RbPaAt6 (C2/m); r²SCAN+rVV10; V$_{zz}$ at the Rb nucleus: -1.65 ×10²¹ V/m²; Rb quadrupolar asymmetry parameter η$_{Q}$: 0.47; magnitude of the Rb quadrupole coupling constant: 5.32 MHz; maximum rubidium nuclear quadrupole resonance (NQR) frequency: 2.75 MHz; V$_{zz}$ at the Pa nucleus: 5.61 ×10²¹ V/m²; Pa quadrupolar asymmetry parameter η$_{Q}$: 0.32